Computed values

Calculations on rhombohedral Nb₆Fe₇ (R3̄m, rhombohedral) with PBEsol yield a volume of 13.5 Å³ per atom.